Simulation summary

Crystal & Functional & Remark & Calculated gap without tail states [eV] \\
\hline
a-GeSiAsSe (atomic ratio Ge:Si:As:Se = 14:11:16:59) & HSE06 & a learned potential made the glass & 2.335 \\
a-GaGeSiTeS (atomic ratio Ga:Ge:Si:Te:S = 5:28:10:29.1:27.9) & HSE06 & a learned potential made the glass & 1.883 \\
a-GeSiSeS (atomic ratio Ge:Si:Se:S = 40:20:31.2:8.8) & HSE06 & a learned potential made the glass & 1.759 \\